W2Co3Si (space group #194) by DFT-r2SCAN => reflectance at 450 nm 57 %, reflectance at 550 nm 56 %, reflectance at 633 nm 56 %, reflectance at 650 nm 57 %
IrPt3B2 (space group C2/m) by DFT-r2SCAN => reflectance at 450 nm 48 %, reflectance at 550 nm 51 %, reflectance at 633 nm 53 %, reflectance at 650 nm 54 %
Ag5PSe6 (space group #12) by DFT-r2SCAN => reflectance at 450 nm 33 %, reflectance at 550 nm 29 %, reflectance at 633 nm 36 %, reflectance at 650 nm 40 %
Y2ScPt2In3 (space group #38) by DFT-r2SCAN => reflectance at 450 nm 50 %, reflectance at 550 nm 55 %, reflectance at 633 nm 59 %, reflectance at 650 nm 59 %
HfBe2 (space group #191) by DFT-r2SCAN => reflectance at 450 nm 37 %, reflectance at 550 nm 55 %, reflectance at 633 nm 62 %, reflectance at 650 nm 63 %
Sc4Pd7Ge6 (space group #229) by DFT-r2SCAN => reflectance at 450 nm 42 %, reflectance at 550 nm 49 %, reflectance at 633 nm 57 %, reflectance at 650 nm 59 %
Ca2Pd2Bi (space group #71) by DFT-r2SCAN => reflectance at 450 nm 43 %, reflectance at 550 nm 51 %, reflectance at 633 nm 52 %, reflectance at 650 nm 51 %
Sc2ZrIr (space group Cmcm) by DFT-r2SCAN => reflectance at 450 nm 46 %, reflectance at 550 nm 53 %, reflectance at 633 nm 54 %, reflectance at 650 nm 54 %